DFT-HSE06 predicts that Na2CdZrS4 [P2/m] has a calculated lowest direct bandgap of 1.74 eV and a calculated band gap with SOC of 1.65 eV. DFT-r2SCAN predicts that Rb3K2AtO6 [C2/m] has an oxygen 2p occupation number per atom of 5.1 and an O 2p-band center vs. VBM (occupied states) of -1.19 eV. mBEEF gives SnPtO4 [Cmmm] a heat of formation of -1.23 eV/atom. DFT-r2SCAN gives TaNbNi [Fddd] a density of states at the Fermi energy including spin-orbit interaction of 1.08 per eV per atom and a spin-orbit-corrected cohesive energy E_coh of 6.34 eV/atom. DFT-r2SCAN gives La3LuO6 [P3m1] (+3.6% [0001] uniaxial strain) a lowest optical phonon frequency at Γ (imaginary shown as negative) of 51.42 1/cm, a relative permittivity εr (electronic contribution, averaged over directions) of 4.371, a mean long-wavelength refractive index of 2.091 and a ne − no of -0.052. r2SCAN+rVV10 predicts that amorphous Al65Hf35 oxide (remark: a learned potential made the glass) has a mass density of 5.863 g/cm^3, a Young's modulus of 147.137 GPa, a cation coordination number (mean) of 5.203, a mean bond distance of 1.933 Å and a ΔE_form of -3.401 eV/atom. r2SCAN+rVV10 gives ordered Ba0.5Sr0.5Te0.5S0.5 [R3m] a nearest-neighbour bond length d(Sr–S) of 3.12 Å, a nearest-neighbour bond length d(Ba–S) of 3.21 Å and a nearest-neighbour bond length d(Sr–Te) of 3.30 Å. r2SCAN+U gives Cs2Ni(NO3)4 [P-1] a ΔE_hull of 0.0 meV per atom and a ρ of 3.15 g/cm^3.